Simulation summary

- CrLiRbTe3 [P21/m]: r²SCAN+rVV10 hull distance 68 meV per atom, cohesive energy Ec 3.06 eV atom⁻¹, density of states at the Fermi level 0.24 per eV per atom, bare Sommerfeld coefficient 3.42 mJ/(mol K²), crystal density 4.96 g/cm³, spin-orbit-corrected formation energy per atom -0.778 eV atom⁻¹
- MnRh2Zn6 [C2/m]: r²SCAN hull distance 52 meV per atom, cohesive energy Ec 2.85 eV atom⁻¹, density of states at the Fermi level 0.29 per eV per atom, bare Sommerfeld coefficient 6.03 mJ/(mol K²), crystal density 8.76 g/cm³
- Ca3Ru [Pnma]: r²SCAN hull distance 112 meV per atom, cohesive energy Ec 3.02 eV atom⁻¹, density of states at the Fermi level 0.58 per eV per atom, bare Sommerfeld coefficient 5.48 mJ/(mol K²), crystal density 3.20 g/cm³
- BInTi3 [Pm-3m]: PBEsol+DMFT Sommerfeld parameter γ 10.300 mJ/(mol K²)
- NiO6Sr4 [R-3c]: r²SCAN+U 50 K vibrational entropy 15 J/(mol K), 100 K vibrational entropy 63 J/(mol K), 200 K vibrational entropy 165 J/(mol K), 298 K vibrational entropy 249 J/(mol K), 600 K vibrational entropy 421 J/(mol K), 1000 K vibrational entropy 558 J/(mol K)
- Nb2TaW3 [P4/mmm]: PBEsol+DMFT Sommerfeld parameter γ 9.438 mJ/(mol K²)
- C6H7NS [Pc]: r²SCAN+rVV10 constant-volume heat capacity at 50 K 28 J/(mol K), constant-volume heat capacity at 100 K 51 J/(mol K), constant-volume heat capacity at 200 K 93 J/(mol K), constant-volume heat capacity at 298 K 130 J/(mol K), constant-volume heat capacity at 600 K 224 J/(mol K), constant-volume heat capacity at 1000 K 286 J/(mol K)
- Zr3Zn [Pmma]: r²SCAN hull distance 59 meV per atom, cohesive energy Ec 4.74 eV atom⁻¹, density of states at the Fermi level 0.73 per eV per atom, bare Sommerfeld coefficient 6.84 mJ/(mol K²), crystal density 6.76 g/cm³
- AmEuO6TiZr [F-43m]: r²SCAN+U hull distance 62 meV per atom, density of states at the Fermi level 0.12 per eV per atom, bare Sommerfeld coefficient 2.7 mJ/(mol K²), crystal density 8.03 g/cm³, spin-orbit-corrected formation energy per atom -3.425 eV atom⁻¹
- amorphous Al53Mg47 oxynitride with 9% N: r²SCAN+rVV10 (remark: a learned potential made the glass) phonon entropy Sph (T = 300 K) 1.76 k_B per atom, zero-point energy (ZPE) 83.8 meV per atom
- Pu2S6U [Immm]: r²SCAN hull distance 9 meV per atom, cohesive energy Ec 5.13 eV atom⁻¹, density of states at the Fermi level 0.36 per eV per atom, bare Sommerfeld coefficient 7.65 mJ/(mol K²), crystal density 7.47 g/cm³, spin-orbit-corrected formation energy per atom -1.835 eV atom⁻¹
- Cu6GePd12 [R-3]: r²SCAN hull distance 44 meV per atom, cohesive energy Ec 4.16 eV atom⁻¹, density of states at the Fermi level 0.62 per eV per atom, bare Sommerfeld coefficient 27.9 mJ/(mol K²), crystal density 10.89 g/cm³